Computed values

Q: What does r2SCAN give for monoclinic Ti2PuLi3Se6 in No. 12?
A: The DOS at the Fermi level (SOC included) is 0.12 per eV per atom.

Task: estimate the r2SCAN result for Na2Cd3Si3O10 in C2/c.
Answer: energy separation between the two highest valence bands 0.00 eV

Q: What does r2SCAN give for the (010) surface of MnB4 in Pnnm (ending in B over B and Mn)?
A: The outward displacement of the outermost B atoms relative to the slab centre is 0.03 Å.

Task: estimate the r2SCAN result for orthorhombic Ga2PdMgLa in No. 44.
Answer: ε2 at 0.5 eV excluding the intraband (Drude) term 49, ε2 at 0.75 eV excluding the intraband (Drude) term 51, ε2 at 1 eV excluding the intraband (Drude) term 38, ε2 at 1.25 eV excluding the intraband (Drude) term 23, ε2 at 1.5 eV excluding the intraband (Drude) term 18 and ε2 at 2 eV excluding the intraband (Drude) term 19

Q: What does r2SCAN give for ScRh2Zn in P4/mmm?
A: The resistivity–mean free path product along the worst axis is 14.8 ×10⁻¹⁶ Ω m².

Task: estimate the r2SCAN+SOC result for electrons in the conduction band of columbite-type magnesium metaniobate (remark: The electrons are so heavy that they may hop rather than move in bands, which the calculation assumes).
Answer: max. power factor/τ (T = 300 K) 10 ×10¹⁰ W/(m K² s), max. power factor/τ (T = 600 K) 11 ×10¹⁰ W/(m K² s) and max. power factor/τ (T = 900 K) 9.7 ×10¹⁰ W/(m K² s)

Task: estimate the r2SCAN+rVV10 result for monolayer SnS2 on NbSe2.
Answer: rigid work of separation 0.237 J/m², vertical distance between the monolayer and the surface 3.391 Å, contact work function 5.793 eV and change in vacuum level upon adsorption of the 2D material -0.091 eV

Task: estimate the r2SCAN with HSE06 band edges result for a vacant F site (VF) in orthorhombic CaBiO4CF in No. 54 (remark: The perfect crystal gains by a distortion that a defect or a carrier set off in another calculation, so it is probably unstable at 0 K, and these numbers are for the undistorted form).
Answer: (+/0) defect level above the top of the valence band 4.04 eV and donor ionization energy (+/0) 0.00 eV

Task: estimate the r2SCAN result for Cs2PtH4F10 in P21/c.
Answer: formation energy from the elements -2.06 eV atom⁻¹

Task: estimate the r2SCAN+U result for Sr2VMoO6 in Fmm2.
Answer: ΔE_hull 16 meV per atom and mass per unit volume 5.68 g/cc

Task: estimate the r2SCAN result for Zn5Ga4Al in P4/mmm.
Answer: mass per unit volume 6.67 g/cc, energy above the convex hull of competing phases 92 meV per atom, energy of cohesion 2.14 eV atom⁻¹ and density of states at the Fermi level 0.30 per eV per atom

Task: estimate the r2SCAN+rVV10 result for cubic cadmium sulfide (110) on an AlInAs2(112) [zincblende (110)] substrate, fit 2.
Answer: interfacial work of separation 1.43 J/m², min. cross-interface atomic distance 2.31 Å and interfacial dipole 0.07 eV

Task: estimate the PET-OMat-S (machine-learned potential) result for trigonal Lu2O2Te in No. 164 ((10-10) plane strained biaxially by +1%).
Answer: wavenumber of the lowest-lying optical phonon at the Brillouin zone centre (negative if imaginary) 93.99 cm-1

Task: estimate the rev-vdW-DF2 result for orthorhombic Ca2Sr2Rb3CsAs4 in No. 42.
Answer: calculated electronic band gap 0.93 eV

Q: What does r2SCAN give for the 119Sn Mössbauer spectrum of Sn2Si2O7 in P-1?
A: The mean isomer shift δ with respect to CaSnO3 or SnO2 is 1.94 mm/s.

Q: What does r2SCAN+rVV10 and r2SCAN give for Ga2SiTe in I-42d (remark: signs depend on the cell's orientation)?
A: The piezoelectric strain constant d14 is 6.5 pC/N and the piezoelectric strain constant d36 is 7.5 pC/N.